Y₃BiO₇ [P-1, No. 2], (010) slab, outermost layer O, subsurface O and 2 O, from the bulk band edges by HSE06 -> CBM depth below vacuum 3.90 eV
TiRh₈ [I4/mmm, No. 139] by the RPA on formation and cohesion (on r²SCAN's orbitals) -> cohesive energy E_coh from ACFDT-RPA 5.78 eV atom⁻¹
LaMg₄Pt [Pmma, No. 51] by r2SCAN -> imaginary part of the dielectric constant due to interband transitions at 0.5 eV 67, imaginary part of the dielectric constant due to interband transitions at 0.75 eV 48, imaginary part of the dielectric constant due to interband transitions at 1 eV 35, imaginary part of the dielectric constant due to interband transitions at 1.25 eV 32, imaginary part of the dielectric constant due to interband transitions at 1.5 eV 27, imaginary part of the dielectric constant due to interband transitions at 2 eV 15
AgSn₂Se₃ [Immm, No. 71] by r2SCAN -> elastic constant C11 90.9 GPa, elastic constant C12 37.3 GPa, elastic constant C13 51.4 GPa, elastic constant C22 124 GPa, elastic constant C23 37.5 GPa, elastic constant C33 84.2 GPa
SnGe₄S₄Se [Cm, No. 8] by HISS -> calculated largest spacing between adjacent energy levels near the Fermi level 0.475 eV, calculated energy separation between the highest filled and lowest empty states 0.475 eV
CsLiCeSe3 [P21/m] by r²SCAN+rVV10 -> E_hull 23 meV atom⁻¹, cohesive energy 4.18 eV atom⁻¹, mass per unit volume 4.51 g/cm3
amorphous Si2N2O, C on O's site, mean over sites by r2SCAN (remark: the same calculation in HSE06 failed its lab check in oxides; a learned potential made the glass) -> (+2/+1) level relative to the valence band maximum -0.26 eV, (+1/0) level relative to the valence band maximum 0.58 eV, (0/−1) level relative to the valence band maximum 1.48 eV, (−1/−2) level relative to the valence band maximum 2.48 eV, (+2/0) level relative to the valence band maximum 0.16 eV, (+1/−1) level relative to the valence band maximum 1.03 eV
WMo₂Te₂Se₄ [P3m1, No. 156], electrons as charge carriers by HSE06 + spin-orbit coupling -> S at carrier concentration 1e+18 cm⁻³ and T = 300 K -292 μV/K, S at carrier concentration 1e+19 cm⁻³ and T = 300 K -113 μV/K, S at carrier concentration 1e+20 cm⁻³ and T = 300 K -44 μV/K, S at carrier concentration 1e+21 cm⁻³ and T = 300 K -52 μV/K